Calculated properties

Crystal & Symmetry & Method & Computed minimum direct band gap with spin-orbit coupling [eV] \\
\hline
CsBiMo2O8 & P-3 & r2SCAN & 3.40 \\
monoclinic Ca3HfZr2N6 & C2/m & r2SCAN & 1.14 \\